First-principles data

With r2SCAN+rVV10, we obtain for ordered CdTe<sub>0.8</sub>Se<sub>0.2</sub> [R3m] a bulk modulus K of 44 GPa.
With r2SCAN meta-GGA, we obtain for YBS<sub>3</sub> [P2<sub>1</sub>/c] (T/K = 600) a median mean free path of heat carriers of 13 nm, a median heat-carrier speed of 2.9 km/s and a median lifetime of the phonons responsible for heat conduction of 4.1 ps.
Calculations on La<sub>2</sub>CoCrO<sub>6</sub> [P2<sub>1</sub>/c] with r2SCAN+U yield a m<sub>e</sub>* (DOS) of 4.4 m₀, a N<sub>C</sub> (300 K) of 2.3e+20 per cm³, a ΔE to next CB (same spin) of 0.00 eV, an opposite-spin CB edge relative to the overall CB minimum of 0.26 eV, a hole effective mass of 4.3 m₀ and a valence band DOS mass of 2.9 m₀.
With r2SCAN+rVV10, we obtain for rhombohedral CsGeI<sub>3</sub> (11-20)/cubic CaO (100) an interface separation energy of 0.173 J/m2, a d<sub>min</sub> (film–substrate) of 3.20 Å and an interfacial dipole shift of 0.116 eV.